{"formula": "Co3NdSi2", "sg": "P6/mmm", "xc": "DFT (r2SCAN)", "cell volume V [Å³]": 83.46, "number of formula units Z": 1}
{"formula": "Cd3S3Se2Zn2", "sg": "R3m", "xc": "DFT (r2SCAN)", "cell volume V (hexagonal axes) [Å³]": 728.8, "number of atoms in the cell": 30, "volume per atom [Å³]": 24.29}
{"formula": "Ga5Al3N8", "sg": "R3m", "xc": "DFT-PBEsol", "cell volume V (hexagonal axes) [Å³]": 529.6, "number of atoms in the cell": 48, "volume per atom [Å³]": 11.03}
{"formula": "half-Heusler DyNiSb", "xc": "DFT-PBEsol", "cell volume V (Z = 4) [Å³]": 246.1, "volume per atom [Å³]": 20.50}
{"formula": "Ag3S6Sc2Y", "sg": "P31m", "xc": "DFT (r2SCAN)", "cell volume V (Z = 1) [Å³]": 259.6}
{"formula": "delta-Y2S3", "sg": "P21/m", "xc": "PBE0", "cell volume V (Z = 6) [Å³]": 713.1}
{"formula": "BP", "sg": "P6_3/mmc", "xc": "rev-vdW-DF2", "cell volume V [Å³]": 63.95, "number of formula units Z": 2}
{"formula": "BaSrI4", "sg": "P21/c", "xc": "HSEsol", "cell volume V (24 atoms) [Å³]": 1032}
{"formula": "As3Ga4Sb", "sg": "Pmm2", "xc": "DFT (r2SCAN)", "cell volume V [Å³]": 193.6, "number of formula units Z": 1}
{"formula": "CMg3Y3", "sg": "Fd-3m", "xc": "DFT (r2SCAN)", "cell volume V (Z = 16) [Å³]": 2607}
{"formula": "F3NO4Sn3", "sg": "R3", "xc": "SevenNet-0 (machine-learned potential)", "cell volume V (hexagonal axes) [Å³]": 618.3, "number of atoms in the cell": 33, "volume per atom [Å³]": 18.74}
{"formula": "Ba4Cd3O4S4Zn", "sg": "Cm", "xc": "DFT-PBEsol", "cell volume V [Å³]": 727.5, "number of atoms in the cell": 32}